Calculated properties

[r2SCAN shifted to the HSE06 gap] Ba1 O7 Sr1 Ta2 (Immm): direct optical absorption onset E_onset at 1 μm⁻¹ = 4.80 eV, theoretical absorption edge offset above E_g = 1.05 eV, direct optical absorption onset E_onset at 10 μm⁻¹ = 5.03 eV, linear absorption coefficient (direct transitions, 589 nm) = 0.00 per μm, limiting efficiency of a 0.5-micrometre-thick solar cell based on the direct absorption spectrum = 0.0 %
[DFT (r2SCAN)] B2 Eu1 O4 (Pbcn): stiffness coefficient c11 = 185 GPa, stiffness coefficient c12 = 69.4 GPa, stiffness coefficient c13 = 59.3 GPa, stiffness coefficient c22 = 264 GPa, stiffness coefficient c23 = 30.3 GPa, stiffness coefficient c33 = 66.3 GPa
[DFT (r2SCAN)] Ba2 Rh1 Sn6 (P-3m1): partial DOS of Ba 5d states at E_F per eV and Ba atom = 0.25, partial DOS of Rh 4d states at E_F per eV and Rh atom = 0.45, partial DOS of Sn 5s states at E_F per eV and Sn atom = 0.058, partial DOS of Sn 5p states at E_F per eV and Sn atom = 0.33
[DFT (r2SCAN)] Au1 F5 Mg1 (P-1), evaluated at temperature T = 300 K: a-axis phonon thermal conductivity κ_ph = 5.1 W m-1 K-1, lattice thermal conductivity along the b axis = 4.6 W m-1 K-1, lattice thermal conductivity along [001] = 4.6 W m-1 K-1
[HSE06, as a correction to r2SCAN+U+rVV10] Ge1 Mn1 O4 Zn1(100) slab (Pnma) (remark: about 1.2 eV more on a face of like energy): surface IP (HSE06) = 5.16 eV, EA (HSE06, most stable surface) = 2.41 eV
[DFT (r2SCAN)] B1 O2 Te1 Y1 (Cmc2_1): electron Fröhlich parameter α_e = 2.66, polaronic binding energy of a conduction electron = 107 meV, effective mass of the electron polaron = 2.1 m₀, hole Fröhlich parameter α_h = 2.02, stabilisation energy of the hole polaron = 85 meV, hole polaron effective mass = 1.1 m₀
[hybrid DFT (HSE06)] Ca2 Se3 Sn1 (Immm): theoretical bandgap energy = 1.7 eV
[DFT (r2SCAN)] ZrTaVSi6 (P2): room-temperature resistivity = 19 μΩ cm
[PBEsol+DMFT] PtNi2Ag3O6 (C2/m), (010) surface, 9.0 Å film: largest lasting magnetic moment of any d shell in the paramagnetic regime = 1.828 Bohr magnetons, maximum equal-time d-shell moment = 1.884 Bohr magnetons
[DFT (r2SCAN)] K2Sm2IrO7 (R-3c): stiffness coefficient c11 = 131 GPa, stiffness coefficient c12 = 58.1 GPa, stiffness coefficient c13 = 62.1 GPa, stiffness coefficient c33 = 189 GPa, stiffness coefficient c44 = 48.1 GPa, stiffness coefficient c14 = -0.3 GPa
[DFT (r2SCAN)] Co1 Ge1 Sc1 (Pnma): average on-site IFC (Sc) = 123 N/m, average on-site IFC (Co) = 140 N/m, average on-site IFC (Ge) = 176 N/m
[HSE06, corrected for spin-orbit coupling] half-Heusler TiPtSn (F-43m): theoretical bandgap energy = 1.3 eV
[r2SCAN+rVV10] orthorhombic perovskite-structured LaScO3 (100)/Ta (110) interface (remark: this method failed a lab check: a work of adhesion's change between two substrates): interfacial cleavage energy = 2.13 J/m², adhesion work (no more than twice the surface energy of the metal) = 2.13 J/m², Young–Dupré contact angle = 105 deg
[DFT (r2SCAN)] Bi2 O2 S1 (I4/mmm): enthalpy of formation = -1.0 eV per atom
[r2SCAN+rVV10] F1 N1 Ti1 (Pmmn), evaluated at temperature T = 300 K: 100 × F_cubic/F_harmonic at classical thermal displacements = 14, four-phonon share of heat-carrying phonon scattering in per cent = 9, percentage of lattice thermal conductivity from wave-like tunnelling = 4
[DFT (r2SCAN)] Fe2 Mn1 V4 (I4/mmm): net spin moment = 0.4 μB per atom